Copper on the aluminum site in zinc-blende AlP (F-43m, No. 216) was studied in the study of a defect (r²SCAN, along one configuration coordinate), where its full width at half-maximum (FWHM) of the defect-related PL band at 300 K equals 0.24 eV and its total Huang-Rhys (HR) factor of the defect centre equals 3.7. Within the study of a defect (r²SCAN, along one configuration coordinate), Ti on V's site in LaV3O9 (P21/m) is found to have a full width at half-maximum (FWHM) of the defect-related PL band at 300 K of 0.58 eV and a total Huang-Rhys (HR) factor of the defect centre of 16.3.